Computed values

NbPd12Ga3 (P4/mmm)
functional: DFT (r2SCAN)
partial DOS of Nb 4d states at EF per eV and Nb atom: 0.51
partial DOS of Pd 4d states at EF per eV and Pd atom: 0.53
partial DOS of Ga 4s states at EF per eV and Ga atom: 0.14
partial DOS of Ga 4p states at EF per eV and Ga atom: 0.18

Sr₂RuCuN (P4/mmm, No. 123), Ru-99 Mossbauer data
functional: DFT (r2SCAN)
Ru Mössbauer isomer shift with respect to ruthenium metal: 0.06 mm/s
Ru quadrupole interaction eQV_zz: -1.70 mm/s
principal EFG component Vzz at the Ru site: -22.0 ×10²¹ V/m²
η of the EFG at Ru: 0.00